{"compound": "CuNiInF6", "space_group": "P-31c, #163", "system": "at 300 K", "method": "r2SCAN+U", "frequency at 50% cumulative lattice thermal conductivity for 100 nm grains [cm-1]": 53, "frequency at 90% cumulative lattice thermal conductivity for 100 nm grains [cm-1]": 207}
{"compound": "Sr3LaMnCrO8", "space_group": "Amm2, #38", "system": "at 600 K", "method": "r2SCAN+U", "frequency at 50% cumulative lattice thermal conductivity for 100 nm grains [cm-1]": 78, "frequency at 90% cumulative lattice thermal conductivity for 100 nm grains [cm-1]": 390}
{"compound": "ScVCo2Sb2", "space_group": "Pmn21, #31", "system": "at 600 K", "method": "DFT (r2SCAN)", "frequency at 50% cumulative lattice thermal conductivity for 100 nm grains [cm-1]": 81, "frequency at 90% cumulative lattice thermal conductivity for 100 nm grains [cm-1]": 155}
{"compound": "SrSi7P10", "space_group": "P1, #1", "system": "at 300 K", "method": "DFT (r2SCAN)", "frequency at 50% cumulative lattice thermal conductivity for 100 nm grains [cm-1]": 123, "frequency at 90% cumulative lattice thermal conductivity for 100 nm grains [cm-1]": 307}
{"compound": "RhPS4", "space_group": "P-1, #2", "system": "at 600 K", "method": "r2SCAN+rVV10", "frequency at 50% cumulative lattice thermal conductivity for 100 nm grains [cm-1]": 63, "frequency at 90% cumulative lattice thermal conductivity for 100 nm grains [cm-1]": 165}
{"compound": "Cu2C3S3", "space_group": "P-1, #2", "system": "at 300 K", "method": "DFT (r2SCAN)", "frequency at 50% cumulative lattice thermal conductivity for 100 nm grains [cm-1]": 74, "frequency at 90% cumulative lattice thermal conductivity for 100 nm grains [cm-1]": 274}
{"compound": "ZnGaAlS4", "space_group": "I-4", "system": "at 300 K", "method": "DFT (r2SCAN)", "frequency at 50% cumulative lattice thermal conductivity for 100 nm grains [cm-1]": 65, "frequency at 90% cumulative lattice thermal conductivity for 100 nm grains [cm-1]": 113}
{"compound": "BaIn2P2", "space_group": "P63/mmc", "system": "at 300 K", "method": "r2SCAN+rVV10", "frequency at 50% cumulative lattice thermal conductivity for 100 nm grains [cm-1]": 66, "frequency at 90% cumulative lattice thermal conductivity for 100 nm grains [cm-1]": 116}
{"compound": "NiAlS2", "space_group": "I212121", "system": "at 300 K", "method": "DFT (r2SCAN)", "frequency at 50% cumulative lattice thermal conductivity for 100 nm grains [cm-1]": 61, "frequency at 90% cumulative lattice thermal conductivity for 100 nm grains [cm-1]": 145}
{"compound": "Ca2ScAlS5", "space_group": "Cmc21, #36", "system": "at 300 K", "method": "DFT (r2SCAN)", "frequency at 50% cumulative lattice thermal conductivity for 100 nm grains [cm-1]": 97, "frequency at 90% cumulative lattice thermal conductivity for 100 nm grains [cm-1]": 248}
{"compound": "RbGeIO6", "space_group": "P312", "system": "at 600 K", "method": "DFT (r2SCAN)", "frequency at 50% cumulative lattice thermal conductivity for 100 nm grains [cm-1]": 94, "frequency at 90% cumulative lattice thermal conductivity for 100 nm grains [cm-1]": 314}
{"compound": "CoNbO4", "space_group": "C2/m, #12", "system": "at 600 K", "method": "r2SCAN+U", "frequency at 50% cumulative lattice thermal conductivity for 100 nm grains [cm-1]": 119, "frequency at 90% cumulative lattice thermal conductivity for 100 nm grains [cm-1]": 347}